{"compound": "potassium bismuth sulfide", "space_group": "R3̄m", "method": "r2SCAN+rVV10", "centre of gravity of the occupied S 3p states with respect to the top of the valence band [eV]": -1.62}
{"compound": "K₂USnSe₄", "space_group": "P2/m", "method": "r2SCAN+rVV10", "centre of gravity of the occupied Sn 5s states with respect to the top of the valence band [eV]": -5.42, "number of electrons in occupied 5p states per Sn atom": 1.7, "number of electrons in occupied 4p states per Se atom": 4.7, "centre of gravity of the occupied Se 4p states with respect to the top of the valence band [eV]": -2.54}